First-principles data

orthorhombic NiTeSe (space group Pmn21) by LDA → cell volume (6 atoms) 114.5 Å³, volume per atom 19.09 Å³
KReF8 (space group P4/nmm) by r²SCAN → cell volume (Z = 2) 265.4 Å³, volume per atom 13.27 Å³
tetragonal TaHfSi (space group P4/nmm) by r²SCAN → cell volume 106.2 Å³, number of formula units Z 2, volume per atom 17.70 Å³
monoclinic Pt5Pd3Ge4Si4 (space group Cm) by PET-OMAD-S (machine-learned potential) → cell volume (32 atoms) 492.6 Å³
trigonal AlIn2Sb3 (space group P-3m1) by PBE → cell volume 164.0 Å³, number of atoms in the cell 6, volume per atom 27.34 Å³
monoclinic SnGa6Te10 (space group C2) by r2SCAN+rVV10 → cell volume 2158 Å³, number of formula units Z 4
orthorhombic Ti6S7 (space group Pmm2) by r2SCAN+rVV10 → cell volume (13 atoms) 201.5 Å³
monoclinic NiCo3Zr4Si4 (space group Pm) by PBEsol → cell volume 173.3 Å³, number of atoms in the cell 12, volume per atom 14.44 Å³
tetragonal VNb4Ta3Zr4N4 (space group I4mm) by PBEsol → cell volume (32 atoms) 471.6 Å³
triclinic Sc6Si10O29 (space group P-1) by r²SCAN → cell volume 511.2 Å³, number of atoms in the cell 45, volume per atom 11.36 Å³
tetragonal PdLaSi (space group I41md) by r²SCAN → cell volume (Z = 4) 268.9 Å³
tetragonal AlGaPt2Sr (space group I-4m2) by HSE03 → cell volume (10 atoms) 200.7 Å³